Calculated properties

DFT (PBEsol) gives Al4 Co3 Fe1 Mn4 (space group I4mm) a cell volume of 271.0 Å³ and a number of atoms in the cell of 24.

SevenNet-l3i5 (machine-learned potential) predicts that Ti2TaRu3 (space group P4/mmm) has a cell volume of 91.06 Å³ and a number of formula units Z of 1.

r2SCAN+rVV10 predicts that S1 Se2 (space group C2) (remark: doubtful: it relaxed to a cell whose proportions differ from the given one's by over 8%) has a cell volume (Z = 2) of 156.3 Å³.

DFT (PBEsol) gives Al1 As1 In1 Sb1 (space group Pmmn) a cell volume of 178.7 Å³ and a number of formula units Z of 2.

DFT (PBEsol) predicts that Cu6PtNi (space group P-6m2) has a cell volume (Z = 1) of 94.29 Å³.

revTPSS gives Ti (space group Im-3m) a cell volume (2 atoms) of 33.55 Å³.

DFT (PBE) predicts that MnCu3 (space group P4/mmm) (remark: not the ground state) has a cell volume of 50.05 Å³ and a number of atoms in the cell of 4.

r2SCAN meta-GGA predicts that Al9 Pt3 Sr1 (space group R32) has a cell volume (hexagonal axes, 78 atoms) of 1411 Å³.

PET-MAD-S 1.6 (machine-learned potential) gives GeTe2 (space group I4/mcm) a cell volume (Z = 4) of 338.1 Å³.

r2SCAN+rVV10 gives Pt1 Te2 (space group P$\bar{3}$m1) a cell volume of 74.97 Å³ and a number of formula units Z of 1.

r2SCAN meta-GGA predicts that CaMgSi2Ge (space group Pm) has a cell volume of 231.8 Å³, a number of atoms in the cell of 10 and a volume per atom of 23.18 Å³.

PET-MAD-S 1.6 (machine-learned potential) predicts that zinc-blende MgSe has a cell volume (Z = 4) of 211.1 Å³.

r2SCAN meta-GGA gives Ca6 La4 O15 Y2 (space group C2/m) a cell volume (54 atoms) of 828.9 Å³ and a volume per atom of 15.35 Å³.

HSE06 hybrid DFT gives Ta4IrCd3 (space group Pmmm) a cell volume (8 atoms) of 142.1 Å³.

BEEF-vdW predicts that O1 Sc1 Y3 (space group Pm$\bar{3}$m) has a cell volume (5 atoms) of 116.2 Å³.

DFT (PBEsol) gives hcp Y a cell volume of 62.64 Å³ and a number of atoms in the cell of 2.

rVV10 predicts that Bi1 In1 Te3 (space group R3m) has a cell volume (hexagonal axes) of 515.8 Å³, a number of formula units Z of 3 and a volume per atom of 34.39 Å³.

r2SCAN meta-GGA predicts that B2 La1 Lu1 O6 (space group P$\bar{1}$) has a cell volume (40 atoms) of 458.8 Å³.

r2SCAN+rVV10 predicts that C$_7$H$_5$F$_2$NO$_2$ (space group P2$_1$2$_1$2$_1$) has a cell volume of 658.2 Å³ and a number of atoms in the cell of 68.

PET-MAD-S 1.6 (machine-learned potential) gives Cd1 Mo1 O6 Sn1 (space group P312) a cell volume of 114.2 Å³, a number of formula units Z of 1 and a volume per atom of 12.69 Å³.

PET-OMat-S (machine-learned potential) predicts that Co2 Si1 (space group Fm$\bar{3}$m) has a cell volume of 147.0 Å³ and a number of formula units Z of 4.

WC predicts that Nb1 Ti1 V4 (space group F$\bar{4}$3m) has a cell volume (Z = 4) of 349.5 Å³.

HSE06 hybrid DFT gives B4 P1 Sb3 (space group R3m) a cell volume (hexagonal axes, Z = 3) of 390.4 Å³.

r2SCAN+U gives BaMnF5 (space group C2/c) a cell volume of 402.4 Å³ and a number of atoms in the cell of 28.

LAK predicts that L10 VPt has a cell volume of 28.75 Å³ and a number of atoms in the cell of 2.

PET-MAD-S 1.6 (machine-learned potential) gives Ba2SrCa (space group F-43m) a cell volume of 887.1 Å³ and a number of formula units Z of 4.

HSE06+D3 predicts that C18H10F6 (space group P-1) has a cell volume of 350.2 Å³ and a number of formula units Z of 1.

r2SCAN meta-GGA gives Na3V2Te2O12 (space group P1) a cell volume (19 atoms) of 263.5 Å³.

DFT-LDA predicts that Ga2 In1 (space group I4/mmm) has a cell volume (Z = 2) of 120.3 Å³.

DFT (PBEsol) predicts that Ti2Pt3 (space group C2/m) has a cell volume of 150.6 Å³ and a number of formula units Z of 2.

TM predicts that Ce1 Pt1 Si1 (space group I4$_1$md) has a cell volume of 242.7 Å³ and a number of formula units Z of 4.

TM predicts that Nb1 Pt6 Sn1 (space group P4/mmm) has a cell volume of 126.4 Å³ and a number of atoms in the cell of 8.